tetragonal PtZn4 in I4/m was studied in r²SCAN, where its unit cell volume (Z = 2) equals 139.7 Å³ and its volume per atom equals 13.97 Å³.
rhombohedral B2S6ScY in R-3 was studied in PET-OMat-S+D3(BJ) (machine-learned potential), where its unit cell volume (hexagonal axes, 30 atoms) equals 602.4 Å³ and its volume per atom equals 20.08 Å³.
Within PET-MAD-S 1.6 (machine-learned potential), monoclinic AsSc3Se in P21/m is found to have a unit cell volume of 217.9 Å³ and a number of atoms in the cell of 10.
orthorhombic ClCs5I4 in Immm was studied in PBEsol, where its unit cell volume equals 1053 Å³, its number of formula units Z equals 2 and its volume per atom equals 52.63 Å³.
Ba2As3P3 in Cm was studied in B3PW91, where its unit cell volume equals 427.6 Å³ and its number of atoms in the cell equals 16.
rhombohedral Al2Ga2N5Sc in R3m was studied in SevenNet-l3i5 (machine-learned potential), where its unit cell volume (hexagonal axes) equals 357.6 Å³ and its number of formula units Z equals 3.
monoclinic IrNb in P2/m was studied in r²SCAN, where its unit cell volume equals 95.41 Å³ and its number of atoms in the cell equals 6.
Within vdW-DF2, tetragonal Ag2S4SnZn in I-42m is found to have a unit cell volume (Z = 2) of 410.1 Å³.
cubic Ba3GeO in Pm-3m was studied in r²SCAN, where its unit cell volume equals 155.0 Å³ and its number of atoms in the cell equals 5.
Within r²SCAN, hexagonal BaCuGe in P-6m2 is found to have a unit cell volume (3 atoms) of 77.91 Å³ and a volume per atom of 25.97 Å³.
Within r²SCAN, tetragonal Al2Co7Fe11 in P4/mmm is found to have a unit cell volume (Z = 1) of 230.0 Å³ and a volume per atom of 11.50 Å³.
Within r²SCAN, Cu2BeSnS4 in I-42m is found to have a unit cell volume of 293.0 Å³ and a number of formula units Z of 2.